According to r2SCAN+rVV10 with HSE06 band edges, a Sn dopant on a Bi site (Sn_{Bi}) in BiTe2Tl (R-3m) (defect formation energy minimized over growth conditions) has a formation energy with Fermi level at valence band top (charge 0) of 0.33 eV and a formation energy with Fermi level at valence band top (charge -1) of 0.33 eV.
According to r2SCAN with HSE06 band edges, a Hf dopant on a Zn site (Hf_{Zn}) in SeZn (defect formation energy minimized over growth conditions) (remark: further charges may be stable) has a formation energy with Fermi level at valence band top (charge +2) of -1.10 eV and a formation energy with Fermi level at valence band top (charge +1) of 0.50 eV.
According to r2SCAN with HSE06 band edges, the Ca self-interstitial (Ca_{i}) in B4CaO7 (Pmn21) (defect formation energy minimized over growth conditions) (remark: further charges may be stable) has a formation energy with Fermi level at valence band top (charge +1) of 5.37 eV and a formation energy with Fermi level at valence band top (charge 0) of 12.60 eV.
At the r2SCAN+rVV10 with HSE06 band edges level, a Li dopant on a Sr site (Li_{Sr}) in S5SeSr6 (C2/m) (Wyckoff site 8j, x = 0.25, y = 0.33, z = 0.75, optimal growth conditions for forming the defect) shows a formation energy with Fermi level at valence band top (charge +3) of 1.09 eV, a formation energy with Fermi level at valence band top (charge +2) of 1.41 eV, a formation energy with Fermi level at valence band top (charge +1) of 1.76 eV, a formation energy with Fermi level at valence band top (charge 0) of 1.58 eV and a formation energy with Fermi level at valence band top (charge -1) of 2.26 eV.
According to r2SCAN with HSE06 band edges, a vacancy on the In sublattice (V_{In}) in In2O5Ra2 (Ima2) (4b lattice site, (x, y, z) = (0.25, 0.56, 0.02), growth limit where this defect forms most easily) (remark: further charges may be stable) has a formation energy with Fermi level at valence band top (charge -3) of 6.99 eV.
At the r2SCAN with HSE06 band edges level, an Er-on-Cu antisite in ErCuS<sub>2</sub> (Pnma) (growth conditions giving the lowest defect formation energy) shows a formation energy with Fermi level at valence band top (charge +2) of 0.39 eV, a formation energy with Fermi level at valence band top (charge 0) of 4.74 eV, a formation energy with Fermi level at valence band top (charge -1) of 7.42 eV, a formation energy with Fermi level at valence band top (charge -2) of 10.29 eV and a formation energy with Fermi level at valence band top (charge -3) of 13.57 eV.
According to r2SCAN with HSE06 band edges, a La dopant on a Sr site (La_{Sr}) in Ga2O4Sr (P21/c) (4e (0.46, 0.74, 0.15), under optimal growth conditions for forming this defect) has a formation energy with Fermi level at valence band top (charge +1) of -3.41 eV and a formation energy with Fermi level at valence band top (charge 0) of 1.47 eV.
According to r2SCAN+rVV10 with HSE06 band edges, a Mo dopant on an As site (Mo_{As}) in AsKLi2Se4 (I-42m) (defect formation energy minimized over growth conditions) (remark: further charges may be stable) has a formation energy with Fermi level at valence band top (charge +1) of 0.24 eV, a formation energy with Fermi level at valence band top (charge 0) of 1.27 eV and a formation energy with Fermi level at valence band top (charge -1) of 3.27 eV.
According to r2SCAN with HSE06 band edges, a F dopant on an O site (F_{O}) in Bi2CuO6Sb (P21/c) (4e (0.33, 0.72, 0.44), under optimal growth conditions for forming this defect) (remark: further charges may be stable) has a formation energy with Fermi level at valence band top (charge +1) of -0.77 eV and a formation energy with Fermi level at valence band top (charge -1) of 3.15 eV.
According to r2SCAN with HSE06 band edges, a Cl dopant on an O site (Cl_{O}) in cristobalite-type AsBO4 (defect formation energy minimized over growth conditions) has a formation energy with Fermi level at valence band top (charge +1) of -0.82 eV, a formation energy with Fermi level at valence band top (charge 0) of 3.64 eV and a formation energy with Fermi level at valence band top (charge -1) of 7.66 eV.
At the r2SCAN with HSE06 band edges level, interstitial H (H_{i}) in C4CaMg3O12 (R32) (defect formation energy minimized over growth conditions) shows a formation energy with Fermi level at valence band top (charge +1) of -1.51 eV and a formation energy with Fermi level at valence band top (charge -1) of 5.85 eV.
According to r2SCAN with HSE06 band edges, N on O's site in PtP2O6 (Pmna) (site 4g at 0.25 0.35 0.25, in the growth that favours it most) (remark: further charges may be stable) has a formation energy with Fermi level at valence band top (charge 0) of 3.08 eV and a formation energy with Fermi level at valence band top (charge -1) of 4.42 eV.
According to r2SCAN with HSE06 band edges, a vacancy on the Si sublattice (V_{Si}) in ordered Ge0.4375Si0.5625 (Pm) (Wyckoff site 1a, (x, y, z) = (0.13, 0, 0.12), atomic chemical potentials minimizing the defect formation energy) has a formation energy with Fermi level at valence band top (charge 0) of 3.48 eV, a formation energy with Fermi level at valence band top (charge -1) of 3.53 eV, a formation energy with Fermi level at valence band top (charge -2) of 4.32 eV, a formation energy with Fermi level at valence band top (charge -3) of 5.38 eV and a formation energy with Fermi level at valence band top (charge -4) of 6.96 eV.
According to r2SCAN+rVV10 with HSE06 band edges, a vacancy on the Se sublattice (V_{Se}) in Ga2MgS2Se2 (R-3m) (defect formation energy minimized over growth conditions) (remark: further charges may be stable) has a formation energy with Fermi level at valence band top (charge +2) of 0.81 eV, a formation energy with Fermi level at valence band top (charge +1) of 1.83 eV, a formation energy with Fermi level at valence band top (charge 0) of 2.29 eV, a formation energy with Fermi level at valence band top (charge -1) of 4.11 eV and a formation energy with Fermi level at valence band top (charge -2) of 6.05 eV.
According to r2SCAN+rVV10 with HSE06 band edges, a vacancy on the In sublattice (V_{In}) in InSiTe (R-3m) (defect formation energy minimized over growth conditions) has a formation energy with Fermi level at valence band top (charge +2) of 2.47 eV, a formation energy with Fermi level at valence band top (charge +1) of 1.85 eV, a formation energy with Fermi level at valence band top (charge 0) of 1.61 eV and a formation energy with Fermi level at valence band top (charge -1) of 1.78 eV.
According to r2SCAN with HSE06 band edges, a N dopant on an O site (N_{O}) in Ge3Mg2O8 (C2/m) (4i site, fractional coordinates 0.1, 0, 0.37, growth regime where this defect forms most readily) (remark: further charges may be stable) has a formation energy with Fermi level at valence band top (charge 0) of 3.02 eV and a formation energy with Fermi level at valence band top (charge -1) of 5.45 eV.